Computed values

compound  symmetry  case  functional  remark  result  observed
GaAsO₄ (gallium arsenate)  I4̄, tetragonal  -  a calculation of effective masses (r2SCAN on HSE06's structure, without spin-orbit coupling)  -  lowest hole effective mass in any crystal direction 8.85 m_0; mh* along the heaviest direction 10.02 m_0; VB1–VB2 splitting at the VBM 0.24 eV; smallest splitting between the lowest and next conduction bands near the conduction band minimum 4.45 eV; smallest separation ΔE_min to the next band for near-edge hole states 0.00 eV  -
Ru₂FeSn  Fm3̄m, cubic  double counting: fixed, kelvin: 600  PBEsol+DMFT at 600 K with a fixed double counting, paramagnetic  -  DMFT spectral gap in the paramagnetic state 0.0 eV; largest long-lived local moment along one axis in paramagnetic DMFT 2.8 μ_B; largest instantaneous local magnetic moment along one axis from DMFT 2.99 μ_B  -
Zn₃Al₄Zr₃N₁₀  R3m, rhombohedral  gap: HSE06, wavelength: 589, thickness: 500  r2SCAN with independent particles and HSE06's gap, at long wavelengths  -  static refractive index in the independent-particle approximation 2.45; static birefringence Δn (IPA) 0.078  -
VW  I4₁/amd, tetragonal  -4.5% biaxial strain in the (001) plane  PET-MAD-S 1.6 (machine-learned potential)  -  total energy per atom referenced to zero strain 69.81 meV per atom; mean in-plane stress (negative in compression) -18.69 GPa  -
LaCo₄Ni  P6̄m2, hexagonal  -  GGA-PBE  -  mass density 8.25 g cm⁻³; ΔE vs. competing phases 69 meV per atom; cohesive energy 4.89 eV atom⁻¹; total DOS at the Fermi energy 1.53 per eV per atom  -
BaCu₂TiS₄  Pma2, orthorhombic  -  GGA-PBE  -  calculated minimum direct band gap 1.49 eV  -
PbCdTe₂  P2₁2₁2₁, orthorhombic  -  r2SCAN+rVV10  -  calculated minimum direct band gap 1.37 eV  -
Ni3Sn  P63/mmc  -  r²SCAN  -  300 K resistivity of 8-nm-wide square nanowires calculated with the r²SCAN functional 13.9 uOhm cm  -
ScF₃ (scandium fluoride)  Cmmm, orthorhombic  -  r2SCAN+rVV10  -  mass density 2.26 g cm⁻³; cohesive energy 5.94 eV atom⁻¹  ScF3 (Pm-3m): cohesive energy 5.86 eV per atom (heats of formation); ScF3 (rhombohedral): density 2.5 g/cm³
Sr₃Mn₂As₂Te₂  R3̄m, rhombohedral  -  HSE  -  calculated minimum direct band gap 2.01 eV  -
HfSiC₂  Cmc2₁, orthorhombic  neutral C vacancy (next to 3 Hf and 1 Si), under +1.5% of biaxial strain in the (10-10) plane (on the ordered crystal's own axes), 32-atom cell  r2SCAN+D3(BJ)  doubtful: the moment doesn't fit the electron count, so bands are partly filled on this k-mesh  net spin magnetic moment per cell 1.125 μ_B; largest single-site spin moment (m_max) 0.067 μ_B  -
LaAu₃Al₂  P6/mmm, hexagonal  -  r²SCAN  -  mass density 10.82 g cm⁻³; ΔE vs. competing phases 123 meV per atom; cohesive energy 4.21 eV atom⁻¹; total DOS at the Fermi energy 0.45 per eV per atom  -
K₂ReCl₆ (potassium hexachlororhenate)  P4/mnc, tetragonal  -  r2SCAN+rVV10  -  maximum atomic magnetic moment μ_max 1.82 μ_B; volume magnetization μ0M 0.00 T; energy by which FM order is favored over the best competing order -15 meV per magnetic atom  K2ReCl6 (Fm-3m): ordered moment 2.6 μB (for Re, 4.2 K)
CdMg₅Te₆  C2, monoclinic  -  MACE-MPA-0 (machine-learned potential)  -  polycrystalline shear modulus in the Voigt-Reuss-Hill approximation 21.78 GPa; polycrystalline Young's modulus (Hill) 55.83 GPa; Hill-averaged Poisson ratio 0.281; vL (polycrystal) 3.784 km/s; transverse acoustic velocity vT in polycrystalline form 2.087 km/s; Debye temperature (elastic) 228.9 K  -
Suzuki-type Na₆MgCl₈  -  -  r²SCAN  -  E_f -2.1 eV atom⁻¹  -
CsHfF5  Cmm2  -  PBE0  -  calculated energy band gap 8.8 eV  -